compound, symmetry, theory, remark, result
V2Al2BO8, #4, HSE06, -, unit cell volume 230.4 Å³; number of formula units Z 2; volume per atom 8.860 Å³
BiLaMg2O6, #148, HISS, -, "unit cell volume (hexagonal axes, Z = 3) 402.4 Å³"
BiCH3Cl2, #8, optB86b-vdW, -, unit cell volume (14 atoms) 269.6 Å³
Ca6As2PI3, #12, PBEsol, -, unit cell volume 707.4 Å³; number of atoms in the cell 24; volume per atom 29.47 Å³
ZrTa2C, Cmmm, optPBE-vdW, -, unit cell volume (Z = 2) 131.9 Å³
luzonite-type In0.75Ga0.25As, #215, PBE, -, unit cell volume (8 atoms) 226.7 Å³
galena (PbS), -, HSE06+D3, -, unit cell volume (8 atoms) 202.2 Å³
Sn4Au, #88, MACE-MPA-0 (machine-learned potential), -, unit cell volume (20 atoms) 533.0 Å³; volume per atom 26.65 Å³
AlSiTe, #166, HSE06, -, "unit cell volume (hexagonal axes, 18 atoms) 517.7 Å³"
CaSO4, #160, r²SCAN, -, unit cell volume (hexagonal axes) 310.3 Å³; number of atoms in the cell 18
C12H14O2S, #4, r2SCAN+rVV10, -, unit cell volume 508.7 Å³; number of atoms in the cell 58
AlTaO4, Cmmm, revTPSS, -, unit cell volume 125.6 Å³; number of formula units Z 2
Ca3BBiO3, #194, PBEsol, -, unit cell volume 292.3 Å³; number of atoms in the cell 16; volume per atom 18.27 Å³
Ir3TiMg2, #65, r²SCAN, -, unit cell volume (24 atoms) 351.8 Å³
Ru3Hf, #221, SCAN, -, unit cell volume 59.64 Å³; number of atoms in the cell 4; volume per atom 14.91 Å³
BaPd2P, P4/nmm, r²SCAN, -, unit cell volume 184.3 Å³; number of atoms in the cell 8
RhFeLi2O4, #10, r2SCAN+U, -, unit cell volume 73.68 Å³; number of atoms in the cell 8
CrSrO3, #123, r²SCAN, -, unit cell volume 110.9 Å³; number of atoms in the cell 10
La2BaO4, #227, r²SCAN, -, unit cell volume (56 atoms) 1155 Å³; volume per atom 20.63 Å³
Nb3Re, Fm-3m, r²SCAN, -, unit cell volume 270.6 Å³; number of formula units Z 4
TlTeS, P1, HSE06, -, unit cell volume 196.8 Å³; number of atoms in the cell 6
LuSb2O4Cl, P4/mmm, PBEsol, -, unit cell volume (8 atoms) 119.8 Å³
PtMo2W, #131, PBEsol, -, unit cell volume (Z = 2) 122.5 Å³
ZnRu2Ce2, #71, MACE-MPA-0 (machine-learned potential), -, unit cell volume 201.4 Å³; number of atoms in the cell 10
Mg3GeO, #74, MACE-MPA-0 (machine-learned potential), doubtful, unit cell volume 311.3 Å³; number of atoms in the cell 20
Ni4AlCa, #216, HSE06, -, unit cell volume (24 atoms) 323.1 Å³
HfAc2Tl2S6, #12, r2SCAN+rVV10, -, unit cell volume (22 atoms) 661.5 Å³; volume per atom 30.07 Å³
Fe2Sr3O5I2, #139, PBE+D3(BJ), -, unit cell volume 435.2 Å³; number of formula units Z 2
Rb2LiRhF6, Fm-3m, r²SCAN, -, unit cell volume 554.4 Å³; number of atoms in the cell 40; volume per atom 13.86 Å³
Li5BO4, #63, r2SCAN+rVV10, -, unit cell volume 315.2 Å³; number of atoms in the cell 40
Hg2PdMg4, #166, HSE06, -, "unit cell volume (hexagonal axes, Z = 3) 431.8 Å³"
Th2CN, R-3m, PBEsol, -, unit cell volume (hexagonal axes) 214.9 Å³; number of atoms in the cell 12